DFT results

compound & space group & method & F$_{vib}$(50 K) [meV/atom] & F$_{vib}$(100 K) [meV/atom] & F$_{vib}$(200 K) [meV/atom] & F$_{vib}$(298 K) [meV/atom] & F$_{vib}$(600 K) [meV/atom] & F$_{vib}$(1000 K) [meV/atom] \\
\hline
Ba$_2$LuRuO$_6$ & Fm$\bar{3}$m, no. 225 & r2SCAN & 54 & 52 & 39 & 18 & -86 & -280 \\
ZnMnGa$_4$S$_8$ & P$\bar{4}$, no. 81 & r2SCAN & 42 & 39 & 24 & -1 & -118 & -331 \\
CsMnI$_3$ (cesium manganese iodide) & P6$_3$/mmc, no. 194 & r2SCAN+U+rVV10 & 11 & 0.0 & -39 & -89 & -289 & -614 \\
1T-zirconium disulfide & P$\bar{3}$m1, no. 164 & r2SCAN+rVV10 & 40 & 38 & 23 & -2 & -118 & -331 \\
SrMgZnF$_6$ & P$\bar{3}$1c, no. 163 & r2SCAN & 48 & 46 & 33 & 12 & -95 & -293 \\
Li$_5$TaO$_5$ & C2/c, no. 15 & r2SCAN & 73 & 73 & 66 & 53 & -22 & -177 \\
NH$_4$(HF)$_3$F & R3c, no. 161 & r2SCAN+rVV10 & 206 & 204 & 195 & 181 & 114 & -13 \\
CaPd$_2$Si$_2$ & I4/mmm, no. 139 & r2SCAN & 36 & 33 & 17 & -10 & -133 & -356 \\
CrV$_2$Se$_2$S$_4$ & Pc, no. 7 & r2SCAN+rVV10 & 45 & 43 & 30 & 9 & -99 & -299 \\
KHo(CO$_3$)$_2$ & C2/c, no. 15 & r2SCAN & 98 & 96 & 85 & 67 & -18 & -180 \\
Mg$_3$TeO$_6$ (magnesium orthotellurate) & R3, no. 146 & r2SCAN & 76 & 76 & 70 & 59 & -12 & -160 \\
CsBF$_4$ (cesium tetrafluoroborate) & Pnma, no. 62 & r2SCAN & 70 & 64 & 45 & 18 & -100 & -310 \\
MgRh$_2$SnO$_6$ & R3, no. 146 & r2SCAN & 74 & 73 & 67 & 54 & -20 & -173 \\
LiSbF$_6$ (lithium hexafluoroantimonate) & R$\bar{3}$, no. 148 & r2SCAN & 58 & 56 & 44 & 23 & -76 & -264 \\
YCr$_2$Si$_2$ & I4/mmm, no. 139 & r2SCAN & 44 & 42 & 30 & 8 & -99 & -300 \\
WMn$_2$B$_4$ & Immm, no. 71 & r2SCAN & 82 & 81 & 75 & 63 & -6 & -152 \\
Ti$_5$B$_6$ & Cmmm, no. 65 & r2SCAN & 86 & 85 & 82 & 72 & 11 & -124 \\
SrBiO3 & R3 & r2SCAN & 48 & 45 & 31 & 7 & -104 & -308 \\
ZnTa$_2$O$_6$ (zinc tantalate) & P321, no. 150 & r2SCAN & 68 & 66 & 57 & 41 & -44 & -212 \\
Ba$_4$CaCu$_3$O$_9$ & Pm$\bar{3}$n, no. 223 & r2SCAN & 47 & 44 & 30 & 6 & -106 & -313 \\
VO$_2$ (vanadium dioxide) & P4/ncc, no. 130 & r2SCAN+U & 76 & 75 & 69 & 55 & -19 & -172 \\
AgBi$_2$O$_4$ & P4/ncc, no. 130 & r2SCAN & 48 & 44 & 28 & 4 & -112 & -322 \\
NaBaCe2(CO3)4F & P63/mmc & r2SCAN+U & 95 & 93 & 81 & 63 & -23 & -189 \\
PbCl2-type calcium fluoride & - & r2SCAN & 47 & 46 & 35 & 15 & -87 & -279 \\